First-principles data

compound & space group & functional & remark & result \\
\hline
Ag2CdGeO4 & I-4 & DFT (r2SCAN) & only rough, in a semimetal & ratio of the second-greatest to the greatest of the three principal plasma energies 1 \\
Li3CaSi8 & P-3m1 & DFT (r2SCAN) & - & ratio of the second-greatest to the greatest of the three principal plasma energies 1; share of sunlight that a flat surface absorbs 61 %; transmittance of daylight through a film 10 nm thick 51 %; plasmonic quality −ε1/ε2 at 633 nm 0.00; reflectance at 633 nm 26 %; contrast of the reflectance between polarisations at 633 nm 11 points \\